- Rb2Sc2NpTe6 [C2/m]: r2SCAN+rVV10 electron mass (along a) 2.3 m_e, electron mass (along b) 2.9 m_e